Computed values

Au(111)–monolayer PdS$_{2}$ interface
functional: r2SCAN+rVV10
work of adhesion W$_{adh}$ for rigid separation: 0.665 J/m2
interface distance d: 2.635 Å
WF of the contact: 5.363 eV
shift of the vacuum level caused by the 2D overlayer: -0.718 eV